Compound	Symmetry	Theory	ε″ (interband, 3 eV)	ε″ (interband, 5 eV)
Sr2InGa3Al4	P-4m2	r²SCAN	23	4.2
Ac2Rh2I	P-6m2	r2SCAN+rVV10	12	6.3